Computed values

Compound; Functional; Remark; Static k value
glassy Al-Si-O (cation ratio Al:Si = 77:23); r2SCAN meta-GGA; a learned potential made the glass; 7.321
glassy indium gallium tin silicon oxide (In0.34Ga0.29Sn0.27Si0.1O1.685); r2SCAN meta-GGA; a learned potential made the glass; 13.3